First-principles data

When BaAuBi₃ (#31) is calculated with r2SCAN+rVV10, the resistivity times mean free path along worst axis is 36.1 ×10⁻¹⁶ Ω m². We ran r2SCAN on LuZn₁₂ (#139) and found that its resistivity times mean free path along worst axis is 19.7 ×10⁻¹⁶ Ω m². When Y₄TiCo₅ (#123) is calculated with r2SCAN, the resistivity times mean free path along worst axis is 21.5 ×10⁻¹⁶ Ω m² and the spin polarisation of current is 23 %. When Sc₆IrGe₂ (#189) is calculated with r2SCAN, the resistivity times mean free path along worst axis is 47.6 ×10⁻¹⁶ Ω m² and the spin polarisation of current is 28 %. We ran r2SCAN on ScGaAl₆ (#65) and found that its resistivity times mean free path along worst axis is 12.1 ×10⁻¹⁶ Ω m². When HfNb₂Ga (#63) is calculated with r2SCAN, the resistivity times mean free path along worst axis is 18.6 ×10⁻¹⁶ Ω m². When La₃Ni₂Pt₂Ge₄ (#71) is calculated with r2SCAN, the resistivity times mean free path along worst axis is 29.8 ×10⁻¹⁶ Ω m². When Hf2Pd3In (Cmmm) is calculated with r2SCAN, the resistivity times mean free path along worst axis is 34.4 ×10⁻¹⁶ Ω m². We ran r2SCAN on ZrW₁₄Mo (#65) and found that its resistivity times mean free path along worst axis is 11.7 ×10⁻¹⁶ Ω m². We ran r2SCAN on TiIn₂ (#123) and found that its resistivity times mean free path along worst axis is 24.0 ×10⁻¹⁶ Ω m² and its spin polarisation of current is -40 %. When La₃Co₂Al₃ (#12) is calculated with r2SCAN, the resistivity times mean free path along worst axis is 43.4 ×10⁻¹⁶ Ω m². We ran r2SCAN+rVV10 on BaPd2Bi (Pmmn) and found that its resistivity times mean free path along worst axis is 57.2 ×10⁻¹⁶ Ω m². We ran r2SCAN on SrLa₃Pt₈ (#160) and found that its resistivity times mean free path along worst axis is 18.5 ×10⁻¹⁶ Ω m². We ran r2SCAN on NbRhAs₂ (#62) and found that its resistivity times mean free path along worst axis is 29.0 ×10⁻¹⁶ Ω m². We ran r2SCAN on YMgNi₁₇ (#160) and found that its resistivity times mean free path along worst axis is 14.9 ×10⁻¹⁶ Ω m² and its spin polarisation of current is 50 %. When Nb₂WAu (#65) is calculated with r2SCAN, the resistivity times mean free path along worst axis is 15.2 ×10⁻¹⁶ Ω m². When NbCuSi (Pnma) is calculated with r2SCAN, the resistivity times mean free path along worst axis is 63.6 ×10⁻¹⁶ Ω m². When Ba₆NiAg₃ (#14) is calculated with r2SCAN, the resistivity times mean free path along worst axis is 58.8 ×10⁻¹⁶ Ω m². When Mg₂Pd₄CuSb (#166) is calculated with r2SCAN, the resistivity times mean free path along worst axis is 24.1 ×10⁻¹⁶ Ω m². We ran r2SCAN on La2Ni3IrP4 (P-4m2) and found that its resistivity times mean free path along worst axis is 37.9 ×10⁻¹⁶ Ω m² and its spin polarisation of current is 28 %. When ScMn₂B₂ (#139) is calculated with r2SCAN, the resistivity times mean free path along worst axis is 37.2 ×10⁻¹⁶ Ω m². We ran r2SCAN on Ba₂Pd₄GeSb₃ (#115) and found that its resistivity times mean free path along worst axis is 40.2 ×10⁻¹⁶ Ω m². When Y₆GaS₄ (#63) is calculated with r2SCAN, the resistivity times mean free path along worst axis is 39.2 ×10⁻¹⁶ Ω m². When Zr₂In (#12) is calculated with r2SCAN, the resistivity times mean free path along worst axis is 44.1 ×10⁻¹⁶ Ω m².